First-principles data

Formula, Symmetry, Theory, Remark, Result, experiment
TaAg4, "C2/m, no. 12", PBEsol, -, density 12.21 g/cm³; mean distance to the nearest neighbour 2.818 Å; lattice constant a 8.945 Å; lattice constant b 4.158 Å; lattice constant c 6.325 Å; β of the conventional cell 134.9 °, -
Ba2YUO6, "I4/m, no. 87", r²SCAN+U, -, density 7.03 g/cm³, -
Cs2Ta2W9S22, "Amm2, no. 38", optB88-vdW, -, density 5.61 g/cm³; energy above competing phases -7 meV/atom, -
Ti2O3, "C2/c, no. 15", r²SCAN+U, -, density 4.40 g/cm³, Ti2O3 (R-3c): density = 4.53 g/cm³ (298 K)
NaSrAuHgAs2, "P2_1/m, no. 11", r²SCAN+rVV10, -, density 7.66 g/cm³; energy above competing phases 20 meV/atom; cohesive energy 2.97 eV/atom; states at Fermi level 0.03 per eV per atom, -
amorphous Zr63Ta37, -, r2SCAN, a learned potential made the glass; some cells are partly ordered, density 9.64 g/cm³, -
AlVSiBO6, "C2, no. 5", r²SCAN+U, -, density 3.97 g/cm³, -
Sr6Bi3Sb, "P2_1/c, no. 14", r²SCAN+rVV10, -, density 4.98 g/cm³, -
CoInF7, "P1, no. 1", r²SCAN+U+rVV10, -, density 4.14 g/cm³; energy above competing phases 19 meV/atom, -
NiCr2S4, "C2/m, no. 12", r2SCAN, -, density 4.28 g/cm³; energy above competing phases 11 meV/atom, -
NaSb2Te4, "R-3m, no. 166", r²SCAN+rVV10, -, density 5.82 g/cm³; energy above competing phases 33 meV/atom; cohesive energy 2.71 eV/atom; states at Fermi level 0.38 per eV per atom, -
RuRh, "Pmma, no. 51", r2SCAN, -, density 12.46 g/cm³; energy above competing phases 38 meV/atom; cohesive energy 5.84 eV/atom; states at Fermi level 1.08 per eV per atom, -
Ge23Te30Se47 glass (at.%), -, r²SCAN+rVV10, a learned potential made the glass, density 4.67 g/cm³, -
non-crystalline Zr72Cu28 (at.%), -, r2SCAN, a learned potential made the glass, density 6.937 g/cm³; mean coordination 12.3; mean bond length 3.049 Å; formation energy 0.0163 eV/atom, -
Sr2PdTiO6, P21/c, r2SCAN, -, density 5.90 g/cm³, -
In5Ge8Te69Se18 glass (at.%), -, r²SCAN+rVV10, -, density 5.447 g/cm³; Young's modulus 19.067 GPa; mean coordination 2.483; mean bond length 2.718 Å, -